Computed values

In3GaN3Sb [Pm] was studied in PBEsol, where its unit cell volume equals 151.0 Å³, its number of atoms in the cell equals 8 and its volume per atom equals 18.88 Å³. VCr7 [I4/mmm] was studied in r2SCAN, where its cell volume equals 207.0 Å³, its number of atoms in the cell equals 16 and its volume per atom equals 12.94 Å³.